Computed values

orthorhombic Na<sub>3</sub>O(OH) [#46] | r2SCAN meta-GGA | energy above hull 60 meV/atom | cohesive energy 3.21 eV/atom | density 2.04 g/cm³
trigonal YAg<sub>2</sub>ScO<sub>4</sub> [#164], at 300 K | r2SCAN meta-GGA | frequency below which heat is carried (50%) 79 cm-1 | frequency below which heat is carried (90%) 229 cm-1